Computed values

monoclinic Pt3GaB (space group P21/m, #11)
functional: r²SCAN
real part of the dielectric constant at a wavelength of 633 nm: 1.8
imaginary part of the dielectric constant at a wavelength of 633 nm: 19

orthorhombic Cu2AuGa (space group Pmmn, #59)
functional: r²SCAN
real part of the dielectric constant at a wavelength of 633 nm: -12
imaginary part of the dielectric constant at a wavelength of 633 nm: 9.3

hexagonal YZr2Ga6 (space group P6/mmm, #191)
functional: r²SCAN
real part of the dielectric constant at a wavelength of 633 nm: 3.6
imaginary part of the dielectric constant at a wavelength of 633 nm: 21

orthorhombic LaPtAg (space group Pnma, #62)
functional: r²SCAN
real part of the dielectric constant at a wavelength of 633 nm: -0.78
imaginary part of the dielectric constant at a wavelength of 633 nm: 12

tetragonal Zn6Al (space group P4/nbm, #125)
functional: r²SCAN
real part of the dielectric constant at a wavelength of 633 nm: -49
imaginary part of the dielectric constant at a wavelength of 633 nm: 25

orthorhombic NbCuZnIn (space group Pmmm, #47)
functional: r²SCAN
real part of the dielectric constant at a wavelength of 633 nm: 7.1
imaginary part of the dielectric constant at a wavelength of 633 nm: 12

cubic MnNi4Pd (space group F-43m, #216)
functional: r²SCAN
real part of the dielectric constant at a wavelength of 633 nm: -4.1
imaginary part of the dielectric constant at a wavelength of 633 nm: 23

tetragonal CaScTaIr2 (space group I-4m2, #119)
functional: r²SCAN
real part of the dielectric constant at a wavelength of 633 nm: 3.8
imaginary part of the dielectric constant at a wavelength of 633 nm: 14

hexagonal Sc10PdAg3 (space group P63/mmc, #194)
functional: r²SCAN
real part of the dielectric constant at a wavelength of 633 nm: -2.3
imaginary part of the dielectric constant at a wavelength of 633 nm: 19

LiY2Te3 (space group Immm)
functional: r2SCAN+rVV10
real part of the dielectric constant at a wavelength of 633 nm: 5.8
imaginary part of the dielectric constant at a wavelength of 633 nm: 1.1

Cu5AgAu6 (space group Immm)
functional: r²SCAN
real part of the dielectric constant at a wavelength of 633 nm: -9.6
imaginary part of the dielectric constant at a wavelength of 633 nm: 6.7

monoclinic HfTaNb2C4 (space group P2/m, #10)
functional: r²SCAN
real part of the dielectric constant at a wavelength of 633 nm: -2.6
imaginary part of the dielectric constant at a wavelength of 633 nm: 8.7

CaPd2 (space group P63/mmc)
functional: r²SCAN
real part of the dielectric constant at a wavelength of 633 nm: -0.52
imaginary part of the dielectric constant at a wavelength of 633 nm: 15

orthorhombic Cu2AgGa (space group Pmmn, #59)
functional: r²SCAN
real part of the dielectric constant at a wavelength of 633 nm: -15
imaginary part of the dielectric constant at a wavelength of 633 nm: 6.5

orthorhombic Mg5Pd6Sn (space group Cmmm, #65)
functional: r²SCAN
real part of the dielectric constant at a wavelength of 633 nm: -8.6
imaginary part of the dielectric constant at a wavelength of 633 nm: 6.1

tetragonal BaIr2GeP (space group I4mm, #107)
functional: r²SCAN
real part of the dielectric constant at a wavelength of 633 nm: 8.0
imaginary part of the dielectric constant at a wavelength of 633 nm: 18